First-principles data

Calculations on cadmium hexacyanoosmate(II) (Cd2Os(CN)6) (space group P-31m, no. 162) with r2SCAN shifted to the HSE06 gap yield a direct-transition absorption onset at α = 1 × 10⁴ cm⁻¹ of 3.76 eV, a calculated onset energy in excess of the band gap Eg of 0.03 eV, a direct-transition absorption onset at α = 10 × 10⁴ cm⁻¹ of 4.24 eV, an α at 589 nm (direct transitions only) of 0.00 per μm and a limiting efficiency of a 0.5-micrometre-thick solar cell based on the direct absorption spectrum of 0.4 %.